First-principles data

PBEsol run on MnPt2Li in Fm-3m (remark: not the ground state) finished: elastic constant C12 = 135.8 GPa, elastic constant C44 = 101.0 GPa, largest spin moment on one atom = 3.521 μB, Poisson's ratio (Hill average) = 0.323, longitudinal speed of sound in a polycrystal = 4.135 km/s, transverse speed of sound in a polycrystal = 2.115 km/s